First-principles data

Ba2SiSb2As2 [No. 43] was studied in DFT (r2SCAN), where its bulk elastic modulus equals 37 GPa.

Within DFT (r2SCAN), Ni3CuZn4 [I4/mmm] is found to have a bulk elastic modulus of 160 GPa.

Within DFT (PBEsol), MgNiCuSn [No. 216] is found to have a bulk elastic modulus of 112 GPa.

Within r²SCAN+rVV10, ordered Cr2Se0.5S2.5 [No. 45] is found to have a bulk elastic modulus of 96 GPa.

Within DFT (r2SCAN), V4W3Cr2 [C2/m] is found to have a bulk elastic modulus of 252 GPa.

Ba6SrZr(BO3)6 [No. 148] was studied in DFT (r2SCAN), where its bulk elastic modulus equals 70 GPa.

V2CrFe [No. 123] was studied in DFT (r2SCAN), where its bulk elastic modulus equals 114 GPa.

Within DFT (r2SCAN), ordered Pt3In0.5Ga0.5 [No. 123] is found to have a bulk elastic modulus of 229 GPa.

Within DFT (PBEsol), FrFeF6 [No. 148] is found to have a bulk elastic modulus of 9 GPa.

Cs2KRbAgAuP2 [P1] was studied in SevenNet-l3i5 (machine-learned potential), where its bulk elastic modulus equals 14 GPa.

Within PET-OMat-S (machine-learned potential), BaSrPdZn [No. 160] is found to have a bulk elastic modulus of 29 GPa.

MgZn3Se2Te2 [No. 35] was studied in DFT (PBEsol), where its bulk elastic modulus equals 52 GPa.

Within DFT (r2SCAN), Sr3RhTiO7 [No. 107] is found to have a bulk elastic modulus of 153 GPa.

Within DFT (r2SCAN), Au2InSb [Pm] is found to have a bulk elastic modulus of 79 GPa.

Within SevenNet-0 (machine-learned potential), K3HF2 [Immm] is found to have a bulk elastic modulus of 27 GPa.

Fe4(PO4)3 [No. 9] was studied in r²SCAN+U, where its bulk elastic modulus equals 122 GPa.

Within DFT (PBEsol), VGe2 [No. 180] is found to have a bulk elastic modulus of 150 GPa.

rock-salt SrTe [Fm-3m] was studied in PET-OMAD, Reuss's bound at 300 K, on a structure that the potential relaxed and DFT didn't, where its bulk elastic modulus equals 34 GPa. In the lab, SrTe (Fm-3m) shows a bulk modulus of 40 GPa.

Within DFT (r2SCAN), Sr2CeIrO6 [No. 14] is found to have a bulk elastic modulus of 151 GPa.

Within r²SCAN+U, CrMo2O6 [No. 14] is found to have a bulk elastic modulus of 212 GPa.

Within r²SCAN+U+rVV10, MnSn2(BO3)2 [No. 12] is found to have a bulk elastic modulus of 36 GPa.

Cs2Li4PSb [Pmm2] was studied in MACE-MPA-0 (machine-learned potential), where its bulk elastic modulus equals 20 GPa.

Ti3Ge [No. 139] was studied in hybrid DFT (HSE06), where its bulk elastic modulus equals 139 GPa.

HfTi2V [No. 123] was studied in DFT (r2SCAN), where its bulk elastic modulus equals 112 GPa.